First-principles data

Crystal  Space group  Case  Method  Remark  Result
Mn2FeO5  Cmcm  -  r²SCAN+U  -  net magnetic moment 0.25 μB/atom
Fe6ZnGe  P4/mmm  -1.6% biaxial strain in the (001) plane  PBEsol  -  lowest optical phonon at the zone centre (negative if imaginary) 151.4 cm⁻¹
Rh(001)/N-ended Ta2N(0001)  -  -  r²SCAN+rVV10  this method failed its lab check  work of separation 3.21 J/m²; work of adhesion (at most twice the metal's surface energy) 3.21 J/m²; contact angle 88 degrees
perovskite CaNbO3  -  -  r²SCAN  -  shear modulus 83 GPa; Young's modulus 215 GPa